| formula | symmetry | theory | magnetic ions' share of the states at the poorer edge of the gap by DMFT, taken as 0 if there is no gap or a wide band sets it [%] |
|---|---|---|---|
| BaMoO$_3$ | #194 | PBEsol+DMFT at 600 K | 0.00 |